* MgCa₇N [No. 216]: r²SCAN+rVV10 density 1.79 g/cm³, cohesive energy 2.74 eV/atom